Pm3CeTl4S8 [#166] by r2SCAN+rVV10 => total magnetic moment without the Pm 4f contribution 1 μB per formula unit, magnetization excluding the Pm 4f moments 0.027 T